Calculated properties

r2SCAN+rVV10 predicts that CsYTe2 [#160] has a magnetic moment of 0.00 μB per formula unit. r2SCAN predicts that PbSc3(BO3)4 [#155] has a net magnetic moment of 0.8 μB per formula unit. PBEsol predicts that ilmenite TiFeO3 has a total magnetic moment of 4.0 μB per formula unit. r2SCAN gives Sr2CaLa2Zr3O12 [#1] a net moment of 0.00 μB/formula unit. r2SCAN predicts that ReMn3As4 [#6] has a magnetic moment of 9.97 μB/formula unit. r2SCAN gives Sr23Hf4RuO32 [Cmmm] a total magnetic moment of 0.00 μB/formula unit. HISS gives MoRh2Co [#139] (remark: another spin order may be lower) a total magnetic moment per formula unit of 2.62 μB. r2SCAN predicts that La2ZnCrO6 [#148] (remark: another spin order may be lower) has a total magnetic moment per formula unit of 2.0 μB. HSE06 predicts that Ag2CuPS4 [#31] has a net moment per formula unit of 0.00 μB. revPBE predicts that Sr2FeCuO6 [#225] (remark: other calculations of this phase find no net moment) has a total magnetic moment per formula unit of 3.39 μB. r2SCAN gives LaRhSn2 [#63] a net magnetic moment of 0.00 μB/formula unit. r2SCAN gives CaB2O6 [#71] a net moment per formula unit of 0.00 μB. r2SCAN predicts that Ca5ScS6 [#164] has a magnetic moment per formula unit of 0.00 μB. r2SCAN+rVV10 predicts that CsTe4Se2 [#1] has a total magnetic moment of 0.00 μB/formula unit. r2SCAN+rVV10 predicts that Rb2MgSnSe4 [#121] has a net magnetisation of 0.00 μB per formula unit. r2SCAN+rVV10 gives Ge5Te3 [#12] a net magnetisation of 0.00 μB per formula unit.